First-principles data

CaTi<sub>2</sub>In<sub>4</sub> (I4/mmm, no. 139) was studied in HISS, where its volume of the unit cell equals 308.3 Å³ and its number of atoms in the cell equals 14.
hexagonal CuSe was studied in r2SCAN, where its volume of the unit cell (12 atoms) equals 238.8 Å³.
LiCdFeF<sub>6</sub> (P-31c, no. 163) was studied in PBE+U, where its volume of the unit cell (Z = 2) equals 228.2 Å³.
Zr<sub>2</sub>NbCo<sub>2</sub> (Immm, no. 71) was studied in HSE06, where its volume of the unit cell (Z = 2) equals 166.3 Å³ and its volume per atom equals 16.63 Å³.
Within r2SCAN+U+rVV10, VReCl<sub>6</sub> (P31m, no. 157) is found to have a volume of the unit cell (8 atoms) of 191.4 Å³.
Within PET-MAD-S 1.6 (machine-learned potential), SnGe<sub>2</sub> (C2/m, no. 12) is found to have a volume of the unit cell (12 atoms) of 322.7 Å³.
Within r2SCAN, Ba<sub>3</sub>MgGa<sub>5</sub> (R32, no. 155) is found to have a volume of the unit cell (hexagonal axes) of 817.6 Å³ and a number of formula units Z of 3.
CdHg<sub>2</sub>Zn<sub>2</sub>Se<sub>5</sub> (I-4m2, no. 119) was studied in CAM-B3LYP, where its volume of the unit cell equals 535.9 Å³ and its number of formula units Z equals 2.
MgNi<sub>3</sub>Ag<sub>2</sub> (P-3m1, no. 164) was studied in MS0, where its volume of the unit cell equals 80.14 Å³, its number of formula units Z equals 1 and its volume per atom equals 13.36 Å³.
Within r2SCAN, LiCaAsO<sub>4</sub> (Cmcm, no. 63) is found to have a volume of the unit cell (Z = 4) of 352.8 Å³.
Within r2SCAN, K2Rb2SeSO6 (P3m1) is found to have a volume of the unit cell (Z = 1) of 237.4 Å³ and a volume per atom of 19.79 Å³.
Hf<sub>2</sub>OSe (P6<sub>3</sub>/mmc, no. 194) was studied in BLYP, where its volume of the unit cell (Z = 2) equals 129.4 Å³ and its volume per atom equals 16.17 Å³.
Within r2SCAN, NaCdScF<sub>6</sub> (P4<sub>2</sub>nm, no. 102) is found to have a volume of the unit cell (18 atoms) of 255.2 Å³.
MgZnO<sub>2</sub> (Cm, no. 8) was studied in PBEsol, where its volume of the unit cell equals 189.2 Å³ and its number of formula units Z equals 4.
Within PET-OMat-S (machine-learned potential), tetragonal BaTiO<sub>3</sub> (P4mm, no. 99) is found to have a volume of the unit cell (5 atoms) of 67.65 Å³ and a volume per atom of 13.53 Å³.
A-type La<sub>2</sub>O<sub>3</sub> was studied in LDA, where its volume of the unit cell equals 77.76 Å³, its number of formula units Z equals 1 and its volume per atom equals 15.55 Å³.